DFT results

Within r2SCAN+rVV10, the 189Os Mössbauer spectrum of Os3H2C8O8S2 (space group C2/c) is found to have a mean IS (rel. to Ir-189 source) of -0.09 mm/s. Within DFT (r2SCAN), the 189Os Mössbauer spectrum of Sr₇Os₄O₁₉ (space group C2/m, monoclinic) is found to have a mean IS (rel. to Ir-189 source) of -0.97 mm/s.